Calculated properties

YAm$_{4}$N$_{5}$ [I4/m, tetragonal] by r2SCAN meta-GGA → mean Bader basin volume (Y) 13.4 Å³, mean Bader basin volume (Am) 17.9 Å³, mean Bader basin volume (N) 13.9 Å³
Sr$_{6}$PtAu$_{3}$ [P2$_{1}$/c, monoclinic] by r2SCAN meta-GGA → mean Bader basin volume (Sr) 24.3 Å³, mean Bader basin volume (Pt) 47.8 Å³, mean Bader basin volume (Au) 51.9 Å³
NaTl$_{2}$SnBr$_{5}$ [Cmc2$_{1}$, orthorhombic] by r²SCAN+rVV10 → mean Bader basin volume (Na) 9.9 Å³, mean Bader basin volume (Tl) 32.5 Å³, mean Bader basin volume (Sn) 26.3 Å³, mean Bader basin volume (Br) 38.5 Å³
Mg$_{3}$Pd$_{2}$Au [P4/mmm, tetragonal] by r2SCAN meta-GGA → mean Bader basin volume (Mg) 5.6 Å³, mean Bader basin volume (Pd) 26.4 Å³, mean Bader basin volume (Au) 28.3 Å³
La3Bi2S [P-3m1] by r²SCAN+rVV10 → mean Bader basin volume (La) 24.5 Å³, mean Bader basin volume (Bi) 45.0 Å³, mean Bader basin volume (S) 30.9 Å³
Ta$_{2}$CSe$_{2}$ [R$\bar{3}$m, rhombohedral] by r²SCAN+rVV10 → mean Bader basin volume (Ta) 11.9 Å³, mean Bader basin volume (C) 12.0 Å³, mean Bader basin volume (Se) 25.6 Å³
V$_{2}$Ni$_{9}$Ga [P4/mmm, tetragonal] by r2SCAN meta-GGA → mean Bader basin volume (V) 9.0 Å³, mean Bader basin volume (Ni) 11.3 Å³, mean Bader basin volume (Ga) 11.2 Å³
SrHg$_{2}$O$_{2}$Cl$_{2}$ [P2$_{1}$/c, monoclinic] by r2SCAN meta-GGA → mean Bader basin volume (Sr) 17.8 Å³, mean Bader basin volume (Hg) 21.2 Å³, mean Bader basin volume (O) 14.2 Å³, mean Bader basin volume (Cl) 27.9 Å³